DFT results

## Ga$_{3}$PAs$_{2}$ (space group I$\bar{4}$m2)
MACE-MPA-0 (machine-learned potential) results
cell volume: 272.2 Å³
number of formula units Z: 2

## NaCu$_{4}$S$_{4}$ (space group P$\bar{3}$m1)
PET-OMat-S (machine-learned potential) results
unit cell volume (9 atoms): 153.6 Å³